r2SCAN gives Ag₂Sc [#139] a ΔHf of -0.29 eV atom⁻¹.
PBEsol gives TiTaCu5Pt [Pmm2] a ΔHf of -0.05 eV atom⁻¹.
vdW-DF2 gives zinc orthosilicate [#55] a ΔHf of -1.99 eV atom⁻¹. Experiment gives Zn2SiO4 (R-3) a formation enthalpy of -1636.7 kJ/mol (298 K).
r2SCAN gives Co₅TaSc₄ [#123] a ΔHf of -0.29 eV atom⁻¹.
r²SCAN+rVV10 gives C₁₄H₁₈N₆ [#2] a ΔHf of 0.01 eV atom⁻¹.
r2SCAN predicts that CoC6N6H3 [P-31m] has a ΔHf of 0.29 eV atom⁻¹.
HSE06 gives Mg₄HgCdS₆ [#156] a ΔHf of -1.22 eV atom⁻¹.
LDA gives LuYPAsO₈ [#119] (remark: doubtful: it includes the strain energy of another functional's geometry) a ΔHf of -3.06 eV atom⁻¹.